compound; symmetry; case; theory; κ_ph ∥ a [W m⁻¹ K⁻¹]; LTC along the b-axis [W m⁻¹ K⁻¹]; κ_ph ∥ c [W m⁻¹ K⁻¹]
Sc4GeTe4; C2/m; temperature: 300 K; r2SCAN+rVV10; 4.4; 7.0; 4.4
CaMnGe; P4/nmm; at 600 K; r2SCAN; 3.7; 3.7; 2.2